DFT results

Ni2CuGa [I-4m2]
functional: DFT-PBEsol
conventional cell volume: 90.23 Å³
number of atoms in the cell: 8
volume per atom: 11.28 Å³